Calculated properties

La5Co2Ag2 (space group No. 64) was studied in r²SCAN, where its NN La–Co separation equals 2.89 angstrom and its NN La–Ag separation equals 3.23 angstrom.
the SrTiF6(11-20) surface (space group No. 166) (3.6 Å thick layer) was studied in PET-MAD-S 1.6+D3(BJ) (machine-learned potential), where its E_surf equals 0.4 J m⁻².